Computed values

Mg3BeO4 in Cm / MACE-MPA-0 (machine-learned potential) / volume of the conventional unit cell 174.6 Å³ / number of atoms in the cell 16 / volume per atom 10.91 Å³
MgV2Ir3Sb3 in Cc / r2SCAN / volume of the conventional unit cell 680.0 Å³ / number of formula units Z 4
AgCuSb in P4/nmm / r2SCAN / volume of the conventional unit cell 112.7 Å³ / number of formula units Z 2
Al2TaSbO8 in Imm2 / r2SCAN+rVV10 / volume of the conventional unit cell 245.0 Å³ / number of atoms in the cell 24
LaPt5Ge2 in Immm / r2SCAN / volume of the conventional unit cell 284.5 Å³ / number of formula units Z 2
B3 aluminum antimonide / SevenNet-0 (machine-learned potential) / volume of the conventional unit cell (8 atoms) 241.9 Å³
PtTe in P63/mmc / r2SCAN / volume of the conventional unit cell 87.56 Å³ / number of atoms in the cell 4
AuNi2Sn in P4/mmm / N12 / volume of the conventional unit cell (Z = 1) 57.36 Å³
MgCaTe2 in P4/mmm / HISS / volume of the conventional unit cell 118.1 Å³ / number of formula units Z 1 / volume per atom 29.53 Å³
Ti3SnO8 in Cmmm / HSE06 / volume of the conventional unit cell (Z = 2) 257.5 Å³
CsLiCd3O4 in Cm / r2SCAN / volume of the conventional unit cell (18 atoms) 287.7 Å³ / volume per atom 15.98 Å³
aragonite (calcium carbonate) / r2SCAN+D4 / volume of the conventional unit cell 221.8 Å³ / number of formula units Z 4